compound; space group; functional; result
SrCaIrGaO6; Cm; GGA-PBEsol; "conventional cell volume 231.8 Å³; number of atoms in the cell 20"
Ga₆AlInP₈; Pm; GGA-PBE; "conventional cell volume 344.0 Å³; number of formula units Z 1"
MgY₄ScOs₂; R3̄m; GGA-PBE; "conventional cell volume (hexagonal axes) 538.2 Å³; number of atoms in the cell 24"
Zr2Zn3Ge; Pmm2; SG4; conventional cell volume (6 atoms) 99.86 Å³